DFT results

- Cm$_3$AsS$_5$Cl$_2$ (space group Cc): r²SCAN E above hull 0.0 meV/atom, cohesive energy (E$_{coh}$) 4.75 eV/atom, volumetric mass density 6.77 g/cm^3, total magnetic moment 7 μB per formula unit, formation energy E$_f$ calculated with spin–orbit coupling (SOC) -1.860 eV/atom
- CeYbPo3 (space group Cmcm): r2SCAN+rVV10 (remark: Three compounds that might be among its lowest competing phases, CeYb2Po4 (structure by analogy, space group I-42d, with 14 atoms in its primitive cell), CeYb3Po6 (structure by analogy, space group P2_1/m, with 20 atoms in its primitive cell) and Ce10Po19 (structure by analogy, space group P4_2/n, with 58 atoms in its primitive cell), went uncalculated, so the energy above the hull may be too low) E above hull 63 meV/atom
- CsHg3Cl7 (space group C2/m): r2SCAN+rVV10 E above hull 22 meV/atom, cohesive energy (E$_{coh}$) 2.24 eV/atom, volumetric mass density 5.36 g/cm^3, formation energy E$_f$ calculated with spin–orbit coupling (SOC) -1.123 eV/atom
- AgPbBiCl$_6$ (silver lead bismuth chloride) (space group P$\bar{3}$1c): r2SCAN+rVV10 E above hull 32 meV/atom, cohesive energy (E$_{coh}$) 3.01 eV/atom, volumetric mass density 4.75 g/cm^3, formation energy E$_f$ calculated with spin–orbit coupling (SOC) -1.068 eV/atom